Computed values

When Ir(111) [Fm-3m] grown on Bi(0001) [R-3m] is calculated with r2SCAN+rVV10, the work of separation is 1.52 J/m², the shortest distance across is 2.85 Å and the contact potential is 1.55 eV.
When 1T-PtS2 (space group P-3m1) is calculated with hybrid DFT (HSE06), the calculated band gap is 0.83 eV. As measured, it has a band gap of 0.95 eV (layer-type structure).
We ran DFT (r2SCAN) on Pt3NiCo4 (space group Immm) and found that its field gradient Vzz (Ni) is 0.94 ×10²¹ V/m², its quadrupole coupling size (Ni) is 3.68 MHz and its highest NQR line (Ni) is 1.93 MHz.
We ran r2SCAN+rVV10 on a (001) slab of CdAg2SiTe4 (space group I-42m) (remark: may be polar) and found that its surface energy is 0.85 J/m2.